When Nb$_{3}$Pt$_{4}$Ga$_{2}$ [C2/m] is calculated with r²SCAN, the compression modulus is 227 GPa.
When FeUSe$_{3}$ [Cmcm] is calculated with r²SCAN, the compression modulus is 76 GPa.
We ran BEEF-vdW on NaGaSe$_{2}$ [P-3m1] and found that its compression modulus is 43 GPa.
When C$_{4}$H$_{4}$CuN$_{3}$O$_{3}$ [Pnma] is calculated with r2SCAN+rVV10, the compression modulus is 25 GPa.